GaSe, doped with 10^17 cm⁻³ Cd, grown at 650 °C with anion share 1 by VASP (PBEsol) (remark: in holes, at the solubility limit) => common logarithm of the doping limit per cubic centimetre 17.45
Ga-doped Ge (10^20.15 cm⁻³) grown at 900 °C by VASP (PBEsol) (remark: in holes, at the solubility limit) => common logarithm of the doping limit per cubic centimetre 20.96
GaAs with 40% AlAs, doped with 10^19 cm⁻³ Be, grown at 650 °C with anion share 0.3 by our DFT code (r2SCAN) (remark: in holes, at the solubility limit) => common logarithm of the doping limit per cubic centimetre 19.35
BP doped to 10^18.43 cm⁻³ with beryllium and grown at 1100 °C with the anion chemical potential a fraction 1 of the way from the anion-poor to the anion-rich limit by VASP (PBEsol with hybrid band edges) (remark: in holes, at the solubility limit) => common logarithm of the doping limit per cubic centimetre 18.03